DFT results

- SrCa5Te6 (C2/m): r²SCAN+rVV10 bulk modulus K 41 GPa